| compound | symmetry | case | functional | remark | result |
|---|---|---|---|---|---|
| Cu13Co2 | C2/m, no. 12 | - | PBEsol | - | density of states within about 0.4 eV of the Fermi level 0.729 states/eV per atom; spin polarisation near the Fermi level -52.65 %; largest spin moment on one atom 1.169 μB |
| In2BiTe | R-3m | neutral Bi-on-In antisite, 28-atom cell | OFR2 | doubtful | density of states within about 0.4 eV of the Fermi level 0.408 states/eV per atom |